Simulation summary

MACE-MPA-0 (machine-learned potential) run on barium tin oxide (BaSn3O4) [P-62c, No. 190] finished: bulk modulus B0 = 40 GPa